At the r2SCAN+rVV10 level, Bi2CrSbS6 in Pmn21 shows a largest atom-resolved magnetic moment of 2.75 μB, a Js of 0.15 T and an energy of the lowest non-ferromagnetic order relative to the ferromagnetic state of 2 meV per magnetic atom.

At the r2SCAN meta-GGA level, AcAlIO6 in P312 shows a volume per atom of 14.0 Å3/atom.

According to r2SCAN+rVV10 shifted to the HSE06 gap, TlZnInS3 in P21/m has a calculated absorption onset energy minus bandgap of 0.49 eV, an optical absorption edge at 10 μm⁻¹ (direct transitions only) of 3.14 eV, an absorption coefficient at 589 nm from direct transitions of 0.00 per μm and an ideal solar cell efficiency η (thickness L = 0.5 μm, direct absorption) of 7.7 %.

According to HSE06 hybrid DFT, Fe2TiO5 in Cmcm has a calculated band-gap energy of 3.53 eV. When it is measured, the band gap is 2.3 eV (pseudobrookite, single crystal, approximate value).

At the r2SCAN meta-GGA level, K4CdPd3O8 in C2/m shows an electron band mass of 1.80 m_0.

At the r2SCAN meta-GGA level, the (11-20) facet of LaZnSi in P63/mmc (6.3 Å thin film) shows a mean nearest-neighbour distance of 2.653 Å, a distance between the top and bottom atomic planes of the slab of 4.279 Å and a shortest interatomic distance of 2.376 Å.

At the r2SCAN meta-GGA level, amorphous Ta73Hf21Lu6 oxide (remark: a learned potential made the glass) shows a zero-frequency dielectric constant of 17.733.

At the r2SCAN+rVV10 level, Pnma Cr3C2(001) on Fdd2 Ag2O3(010) (remark: this method failed a lab check: work of separation) shows a work of separation of 7.83 J m⁻².